Calculated properties

Bi4CdMg3Na2Rb2 (space group Fmm2, no. 42) / DFT-PBEsol / unit cell volume: 1581 Å³ / number of formula units Z: 4
PtLa2CaSr (space group P4/mmm, no. 123) / DFT-PBEsol / unit cell volume (5 atoms): 188.0 Å³
Hg2Cd4S3Se3 (space group P3m1, no. 156) / MACE-MPA-0 (machine-learned potential) / unit cell volume (Z = 1): 342.0 Å³ / volume per atom: 28.50 Å³
Rh5CrV2 (space group Amm2, no. 38) / r²SCAN+rVV10 (remark: not the ground state) / unit cell volume: 212.9 Å³ / number of atoms in the cell: 16 / volume per atom: 13.31 Å³
Bi2TlAu3 (space group P3m1, no. 156) / DFT-PBE / unit cell volume (6 atoms): 160.4 Å³
chromium mononitride (space group P-62m, no. 189) / r²SCAN-L / unit cell volume: 54.00 Å³ / number of formula units Z: 3 / volume per atom: 9.000 Å³
IrPt3Rh4 (space group R-3m) / DFT-PBEsol / unit cell volume (hexagonal axes, 24 atoms): 339.4 Å³
Al2GaInP4 (space group I-4, no. 82) / DFT-r2SCAN / unit cell volume: 346.3 Å³ / number of atoms in the cell: 16 / volume per atom: 21.65 Å³
SnGeSi14 (space group P-4m2) / DFT-PBEsol / unit cell volume (16 atoms): 336.2 Å³
orthorhombic diruthenium trisilicide / AM05 / unit cell volume: 540.0 Å³ / number of atoms in the cell: 40
CaRbCsBrI3 (space group Imm2, no. 44) / DFT-r2SCAN / unit cell volume (14 atoms): 659.8 Å³ / volume per atom: 47.13 Å³
ZnRh6SmAs3 (space group P-6m2, no. 187) / DFT-r2SCAN / unit cell volume (11 atoms): 170.9 Å³ / volume per atom: 15.54 Å³
Pb3ZrSr4O12 (space group P-1, no. 2) / r²SCAN+SOC / unit cell volume: 289.5 Å³ / number of atoms in the cell: 20 / volume per atom: 14.48 Å³
wurtzite indium(III) antimonide / MS2 / unit cell volume (4 atoms): 137.1 Å³
rock-salt indium(III) nitride (space group Fm-3m, no. 225) / PET-OMAD-S (machine-learned potential) / unit cell volume: 100.6 Å³ / number of atoms in the cell: 8
WZrB3 (space group Cmcm, no. 63) / DFT-r2SCAN / unit cell volume (20 atoms): 204.8 Å³